compound  symmetry  functional  volume of the unit cell (hexagonal axes, Z = 3) [Å³]  volume per atom [Å³]
CoPdGeSi3  R3m  r²SCAN-L  268.0  14.89